DFT results

crystal, space group, functional, result
YNiGe2, No. 63, r2SCAN, volume of the unit cell 281.8 Å³; number of formula units Z 4
Ti3NbCo8, No. 115, PBEsol, volume of the unit cell (12 atoms) 142.8 Å³; volume per atom 11.90 Å³
SnHgSTe, Pmm2, LDA, volume of the unit cell 105.7 Å³; number of atoms in the cell 4; volume per atom 26.42 Å³
LiBa2LaTi4O12, No. 139, LDA, volume of the unit cell 468.0 Å³; number of atoms in the cell 40